Simulation summary

* AgSCO3F3 (space group R-3, no. 148): r2SCAN+D3(BJ) conventional cell volume (hexagonal axes, Z = 6) 763.1 Å³
* Cs3GaF7 (space group P4/mbm, no. 127): r²SCAN cell volume V 435.2 Å³, number of formula units Z 2